First-principles data

TbBi2O4Br [P4/mmm] by r2SCAN → unit cell volume 139.9 Å³, number of formula units Z 1
Na2MnGe2Se6 [I4/mcm] by LDA → unit cell volume 1045 Å³, number of formula units Z 4